Computed values

Task: estimate the r2SCAN meta-GGA result for Sn2GaPt9 in P4/mmm, no. 123.
Answer: bare conduction-electron plasma energy Ep 2.34 eV, minimum unscreened plasma energy over polarizations 2.10 eV, lowest bulk plasmon energy 22.64 eV, solar absorptance of an opaque sample 41 %, visible light transmission (VLT) through a 10 nm film 10 % and width of the hyperbolic region 0.00 eV

Task: estimate the r2SCAN meta-GGA result for Nb2TiGe in Cmcm, no. 63.
Answer: bare conduction-electron plasma energy Ep 3.76 eV, minimum unscreened plasma energy over polarizations 2.74 eV, lowest bulk plasmon energy 19.47 eV, plasmonic figure of merit −ε′/ε″ at 633 nm 0.17, solar absorptance of an opaque sample 38 % and visible light transmission (VLT) through a 10 nm film 22 %

Task: estimate the r2SCAN meta-GGA result for Co3LaSi2 in Imma, no. 74.
Answer: bare conduction-electron plasma energy Ep 2.47 eV, minimum unscreened plasma energy over polarizations 2.09 eV, lowest bulk plasmon energy 15.50 eV, solar absorptance of an opaque sample 47 %, visible light transmission (VLT) through a 10 nm film 28 % and width of the hyperbolic region 0.00 eV

Q: What does r2SCAN meta-GGA give for AuTi2N MAX phase?
A: The bare conduction-electron plasma energy Ep is 2.96 eV, the minimum unscreened plasma energy over polarizations is 2.30 eV, the lowest bulk plasmon energy is 12.94 eV, the solar absorptance of an opaque sample is 41 %, the visible light transmission (VLT) through a 10 nm film is 23 % and the width of the hyperbolic region is 0.00 eV.

Task: estimate the r2SCAN meta-GGA result for Al8CuY2 in P4/mmm, no. 123.
Answer: bare conduction-electron plasma energy Ep 4.96 eV, minimum unscreened plasma energy over polarizations 3.61 eV, lowest bulk plasmon energy 15.11 eV, solar absorptance of an opaque sample 38 %, visible light transmission (VLT) through a 10 nm film 14 % and width of the hyperbolic region 0.00 eV

Q: What does r2SCAN meta-GGA give for Sn2SbO6 in P42/mnm, no. 136?
A: The bare conduction-electron plasma energy Ep is 2.66 eV, the minimum unscreened plasma energy over polarizations is 2.45 eV, the lowest bulk plasmon energy is 1.30 eV, the above-plasmon transparency window width is 0.33 eV, the solar absorptance of an opaque sample is 74 % and the visible light transmission (VLT) through a 10 nm film is 79 %.

Q: What does r2SCAN+rVV10 give for In2Ta3Te6 in R32?
A: The bare conduction-electron plasma energy Ep is 1.89 eV, the minimum unscreened plasma energy over polarizations is 1.23 eV, the lowest bulk plasmon energy is 17.43 eV, the solar absorptance of an opaque sample is 60 %, the visible light transmission (VLT) through a 10 nm film is 33 % and the width of the hyperbolic region is 0.00 eV.

Q: What does r2SCAN meta-GGA give for Ga3IrRh2Zr3 in P-62m, no. 189?
A: The bare conduction-electron plasma energy Ep is 3.35 eV, the minimum unscreened plasma energy over polarizations is 2.58 eV, the lowest bulk plasmon energy is 16.99 eV, the solar absorptance of an opaque sample is 47 %, the visible light transmission (VLT) through a 10 nm film is 17 % and the width of the hyperbolic region is 0.00 eV.